We ran r2SCAN+rVV10 on the calcium bismuth oxide Ca$_3$Bi$_2$O (space group Pbam, no. 55) and found that its unit cell volume is 634.1 Å³, its number of formula units Z is 4 and its volume per atom is 26.42 Å³.